Computed values

Calculations on a freestanding sheet of aluminum chloride (space group No. 148) (4-layer slab) with rVV10 yield a cleavage energy Ecl of 0.26 J/m².
With DFT-r2SCAN, we obtain for ScCo4Sn4Ge2 (space group No. 121) a Sc 3d contribution to N(EF) in states per eV per Sc atom of 0.56, a Co 3d contribution to N(EF) in states per eV per Co atom of 0.68, a Sn 5s contribution to N(EF) in states per eV per Sn atom of 0.026, a Sn 5p contribution to N(EF) in states per eV per Sn atom of 0.19, a Ge 4s contribution to N(EF) in states per eV per Ge atom of 0.030 and a Ge 4p contribution to N(EF) in states per eV per Ge atom of 0.21.
Calculations on Sc3ZnAl3Si2 (space group No. 189) with DFT (LDA) yield a theoretical bandgap energy of 0.00 eV.
Calculations on Ag12GaSn3 (space group No. 123) with DFT-r2SCAN yield an unscreened Drude ħω_p of 7.42 eV, a lowest principal unscreened plasma frequency of 6.90 eV, a plasmonic figure of merit −ε′/ε″ at 633 nm of 2.9, a total solar absorptance of an opaque surface of 19 %, a daylight transmittance of a 10 nm film of 43 % and a hyperbolic spectral bandwidth Δ(ħω) of 0.00 eV.